| compound | symmetry | case | functional | remark | formation energy with Fermi level in mid gap [eV] |
|---|---|---|---|---|---|
| hexagonal tungsten bronze-type aluminium trifluoride | - | chlorine incorporated on the fluorine sublattice (Cl_F), Wyckoff site 16h, x = 0.18, y = 0.11, z = 0.53, growth conditions giving the lowest defect formation energy | r2SCAN with HSE06 band edges | - | 0.86 |
| MgCd3Se4 | P-43m | selenium on the cadmium site (Se_Cd), Δμ at the growth limit of lowest defect ΔH_f | r2SCAN+rVV10 with HSE06 band edges | - | 1.71 |
| barium yttrium oxide | Pnma | oxygen self-interstitial (O_i), Δμ at the growth limit of lowest defect ΔH_f | r2SCAN with HSE06 band edges | further charges may be stable | 1.49 |
| wurtzite magnesium selenide | P63mc | scandium incorporated on the magnesium sublattice (Sc_Mg), Δμ at the growth limit of lowest defect ΔH_f | r2SCAN+rVV10 with HSE06 band edges | further charges may be stable | 0.14 |
| Ta3SBr7 | Cm | tellurium incorporated on the bromine sublattice (Te_Br), Wyckoff 2a (0.44, 0, 0.27), at the chemical potential limit that most favors the defect | r2SCAN+rVV10 with HSE06 band edges | - | 0.56 |
| ScInSe2 | R3m | hydrogen interstitial defect (H_i), Δμ at the growth limit of lowest defect ΔH_f | r2SCAN+rVV10 with HSE06 band edges | - | 0.78 |
| CuGa3As2Se2 | P-4m2 | carbon incorporated on the arsenic sublattice (C_As), Δμ at the growth limit of lowest defect ΔH_f | r2SCAN with HSE06 band edges | - | 1.73 |
| RbBaScSi3O9 | P21/c | thulium incorporated on the scandium sublattice (Tm_Sc), Δμ at the growth limit of lowest defect ΔH_f | r2SCAN with HSE06 band edges | - | -0.06 |
| calcite-type scandium orthoborate | R-3c | scandium vacancy (V_Sc), Δμ at the growth limit of lowest defect ΔH_f | r2SCAN with HSE06 band edges | - | 2.80 |
| Sr3In2P4 | Pnnm | indium on the phosphorus site (In_P), Wyckoff site 4g, x = 0.25, y = 0.83, z = 0, growth conditions minimizing the defect's E_form | r2SCAN+rVV10 with HSE06 band edges | - | 1.87 |
| Ca4Si2O7F2 | P21/c | F on O's site, site 4e at 0.3 0.54 0.84, in the growth that favours it most | r2SCAN with HSE06 band edges | - | 0.11 |
| Ba4Nb2TeO12 | R3m | dysprosium incorporated on the barium sublattice (Dy_Ba), Wyckoff 3a (0, 0, 0), at the chemical potential limit that most favors the defect | r2SCAN with HSE06 band edges | - | 0.93 |
| beta-gallium monosulfide | - | chlorine incorporated on the sulfur sublattice (Cl_S), Δμ at the growth limit of lowest defect ΔH_f | r2SCAN+rVV10 with HSE06 band edges | - | 1.14 |
| antifluorite dicalcium germanide | - | lithium incorporated on the calcium sublattice (Li_Ca), Δμ at the growth limit of lowest defect ΔH_f | r2SCAN with HSE06 band edges | - | 0.94 |
| NdBi2O4I | P4/mmm | lead incorporated on the bismuth sublattice (Pb_Bi), Δμ at the growth limit of lowest defect ΔH_f | r2SCAN with HSE06 band edges | - | 0.40 |
| Y2ZnS4 | Pnma | vanadium incorporated on the zinc sublattice, Δμ at the growth limit of lowest defect ΔH_f | r2SCAN with HSE06 band edges | further charges may be stable | 0.65 |
| In3PO4 | P63 | F on O's site, site 6c at 0.13 0.55 0.62, in the growth that favours it most | r2SCAN with HSE06 band edges | - | 1.27 |
| BiScO4 | Cmmm | scandium vacancy (V_Sc), Δμ from equilibrium with the host's decomposition products | r2SCAN with HSE06 band edges | - | 4.80 |
| Rb2Pt3S4 | Fmmm | interstitial H, in the growth that favours it most | r2SCAN+rVV10 with HSE06 band edges | - | 1.95 |
| romarchite (tin(II) oxide) | - | hydrogen interstitial defect (H_i), Δμ at the growth limit of lowest defect ΔH_f | r2SCAN+rVV10 with HSE06 band edges | - | 1.88 |
| 1T-hafnium(IV) sulfide | P-3m1 | vanadium incorporated on the hafnium sublattice, Δμ at the growth limit of lowest defect ΔH_f | r2SCAN+rVV10 with HSE06 band edges | - | 0.65 |
| BeSnAsP | I212121 | interstitial H, in the growth that favours it most | r2SCAN with HSE06 band edges | - | 1.79 |
| K2LiInAs2 | Cmce | oxygen incorporated on the arsenic sublattice (O_As), 8f site at (0, 0.1, 0.23), most favorable growth conditions for the defect | r2SCAN+rVV10 with HSE06 band edges | further charges may be stable | 1.65 |
| orthorhombic BiSbSe3 | Pnma | tin incorporated on the antimony sublattice (Sn_Sb), Δμ at the growth limit of lowest defect ΔH_f | r2SCAN+rVV10 with HSE06 band edges | further charges may be stable | 0.39 |